DFT results

Task: estimate the PBEsol+DMFT result for HfPdCdAl in F-43m.
Answer: coefficient of the T-linear term in the electronic heat capacity 3.108 mJ/(mol K²)

Q: What does PBEsol+DMFT give for MgLaNi2Ge2 in P-3m1?
A: The coefficient of the T-linear term in the electronic heat capacity is 10.656 mJ/(mol K²).

Q: What does PBEsol+DMFT give for RhNi3Ag2 in P1 (remark: doubtful: the cells may differ in a second way, such as a distortion that only some of them made, so their differences needn't come from the stated change)?
A: The coefficient of the T-linear term in the electronic heat capacity is 52.086 mJ/(mol K²).

Q: What does PBEsol+DMFT give for Ti6C3S2 in C2/m?
A: The coefficient of the T-linear term in the electronic heat capacity is 12.66 mJ/(mol K²).

Q: What does PBEsol+DMFT give for NbRuSi2 in P4/nmm?
A: The coefficient of the T-linear term in the electronic heat capacity is 6.868 mJ/(mol K²).

Task: estimate the PBEsol+DMFT result for TaPdSi in Pnma.
Answer: coefficient of the T-linear term in the electronic heat capacity 3.837 mJ/(mol K²)

Q: What does PBEsol+DMFT give for Mg4NiRhPt2Sb4 in I222?
A: The coefficient of the T-linear term in the electronic heat capacity is 16.21 mJ/(mol K²).

Q: What does PBEsol+DMFT give for Nb4CN3 in Amm2?
A: The coefficient of the T-linear term in the electronic heat capacity is 9.192 mJ/(mol K²).

Task: estimate the PBEsol+DMFT result for Hf3VSi4 in Pmmm.
Answer: coefficient of the T-linear term in the electronic heat capacity 14.552 mJ/(mol K²)

Q: What does PBEsol+DMFT give for the (010) surface of YPdGa2 in Cmcm (15.0 Å film)?
A: The coefficient of the T-linear term in the electronic heat capacity is 4.892 mJ/(mol K²).

Q: What does PBEsol+DMFT give for L21 NbCo2Al ([001]–[110] shear strain: +3%)?
A: The coefficient of the T-linear term in the electronic heat capacity is 26.832 mJ/(mol K²).

Task: estimate the PBEsol+DMFT result for TaWCr2 in Fm-3m.
Answer: coefficient of the T-linear term in the electronic heat capacity 6.004 mJ/(mol K²)

Q: What does PBEsol+DMFT give for Pd3Al in Pm-3m (cell parameters taken from Pd3Sn)?
A: The coefficient of the T-linear term in the electronic heat capacity is 6.488 mJ/(mol K²).

Q: What does PBEsol+DMFT give for NbSi3C4 in R3m?
A: The coefficient of the T-linear term in the electronic heat capacity is 9.176 mJ/(mol K²).

Task: estimate the PBEsol+DMFT result for CrMn2Co in Fm-3m.
Answer: coefficient of the T-linear term in the electronic heat capacity 92.92 mJ/(mol K²)

Q: What does PBEsol+DMFT give for RuCoCu2 in P4/mmm?
A: The coefficient of the T-linear term in the electronic heat capacity is 42.56 mJ/(mol K²).

Q: What does PBEsol+DMFT give for V2In in I4/mmm?
A: The coefficient of the T-linear term in the electronic heat capacity is 6.837 mJ/(mol K²).

Task: estimate the PBEsol+DMFT result for Ti3AlGa in Cm.
Answer: coefficient of the T-linear term in the electronic heat capacity 16.695 mJ/(mol K²)

Q: What does PBEsol+DMFT give for Ti3IrO in Cmcm?
A: The coefficient of the T-linear term in the electronic heat capacity is 10.140 mJ/(mol K²).

Q: What does PBEsol+DMFT give for Ti4Ir2Co4NiPtAl4 in I-42m (+2% uniaxial strain along [001], other dimensions held)?
A: The coefficient of the T-linear term in the electronic heat capacity is 71.63 mJ/(mol K²).

Task: estimate the PBEsol+DMFT result for SrNiZnGa in R3m.
Answer: coefficient of the T-linear term in the electronic heat capacity 5.920 mJ/(mol K²)

Q: What does PBEsol+DMFT give for ZrNi4Sb in F-43m (+2.4% biaxial strain in the (001) plane)?
A: The coefficient of the T-linear term in the electronic heat capacity is 43.314 mJ/(mol K²).

Q: What does PBEsol+DMFT give for TiPtIn in P-62m?
A: The coefficient of the T-linear term in the electronic heat capacity is 6.660 mJ/(mol K²).

Q: What does PBEsol+DMFT give for Cu2NiSiS3Te in Cm?
A: The coefficient of the T-linear term in the electronic heat capacity is 34.520 mJ/(mol K²).

Task: estimate the PBEsol+DMFT result for RuIrCo in P3m1.
Answer: coefficient of the T-linear term in the electronic heat capacity 19.455 mJ/(mol K²)

Q: What does PBEsol+DMFT give for Nb2TaRh in P4/mmm?
A: The coefficient of the T-linear term in the electronic heat capacity is 9.536 mJ/(mol K²).

Task: estimate the PBEsol+DMFT result for TiAu4 in I4/m (-1% isotropic strain within the (001) plane).
Answer: coefficient of the T-linear term in the electronic heat capacity 9.095 mJ/(mol K²)

Task: estimate the PBEsol+DMFT result for BaRh2B2(101) in I4/mmm (3.7 Å slab).
Answer: coefficient of the T-linear term in the electronic heat capacity 8.885 mJ/(mol K²)

Task: estimate the PBEsol+DMFT result for Fe3InAl2 in P4/mmm.
Answer: coefficient of the T-linear term in the electronic heat capacity 84.96 mJ/(mol K²)

Q: What does PBEsol+DMFT give for Ta3NbN4 in Pmm2?
A: The coefficient of the T-linear term in the electronic heat capacity is 0.592 mJ/(mol K²).

Q: What does PBEsol+DMFT give for Nb2MoCrN4 in P-6m2?
A: The coefficient of the T-linear term in the electronic heat capacity is 14.648 mJ/(mol K²).

Task: estimate the PBEsol+DMFT result for Ni2AsSe2 in P6_3/mmc.
Answer: coefficient of the T-linear term in the electronic heat capacity 6.680 mJ/(mol K²)